Computed values

Ge₃Si₃N₈ (Pm, No. 6)
functional: MACE-MPA-0 (machine-learned potential)
unit-cell volume: 162.1 Å³
number of formula units Z: 1

ferroelectric LiTaO3 (R3c)
functional: MACE-MPA-0 (machine-learned potential)
unit-cell volume (hexagonal axes): 326.0 Å³
number of atoms in the cell: 30
volume per atom: 10.87 Å³

NaCaCoH6 (F-43m)
functional: PBEsol
unit-cell volume: 328.7 Å³
number of formula units Z: 4
volume per atom: 9.130 Å³

CaCu5-type Cu₅La
functional: r²SCAN
unit-cell volume (Z = 1): 93.06 Å³

Zr₆In₄C₃H₂ (P3m1, No. 156)
functional: r²SCAN
unit-cell volume: 251.1 Å³
number of atoms in the cell: 15
volume per atom: 16.74 Å³

Hf₃SiO (Cmcm, No. 63)
functional: r²SCAN
unit-cell volume: 316.2 Å³
number of atoms in the cell: 20
volume per atom: 15.81 Å³

Ag₃Lu₂Ba (P4/mmm, No. 123)
functional: PET-OMat-S (machine-learned potential)
unit-cell volume (6 atoms): 155.8 Å³

stannite Cu2CdSiTe4 (I-42m)
functional: PBEsol
unit-cell volume (16 atoms): 436.3 Å³